Simulation summary

1. Ti2InN [R3m]: LDA (remark: doubtful: it includes the strain energy of another functional's geometry) relative total energy (P63/mmc phase taken as zero) 25.41 meV atom⁻¹